Calculated properties

Within r2SCAN, Mg₂Al₃Sn (R3̄m) is found to have a convex hull distance ΔE_hull of 204 meV/atom, a crystal binding energy relative to isolated atoms of 2.84 eV per atom, an electronic density of states at the Fermi level N(EF) of 0.42 per eV per atom, a band value of the electronic specific heat coefficient of 6.00 mJ/(mol K²), a density of 3.35 g/cm^3 and a formation energy with SOC of 0.074 eV per atom.